triclinic PS₂ScSe₂ (#2) (temperature: 300 K) was studied in r2SCAN+rVV10, where its cubic anharmonic force as a percentage of the harmonic force at classical thermal displacements equals 17, its percentage share of four-phonon interactions in the scattering of heat-conducting phonons equals 6 and its off-diagonal contribution to lattice thermal conductivity in percent equals 5.